{"formula": "InAlN2 (indium aluminum nitride)", "sg": "P2_1", "xc": "r2SCAN meta-GGA", "cell volume V (16 atoms) [Å³]": 202.9}
{"formula": "HfTaSi (hafnium tantalum silicide)", "sg": "Ima2", "xc": "DFT (PBEsol)", "cell volume V (12 atoms) [Å³]": 202.5}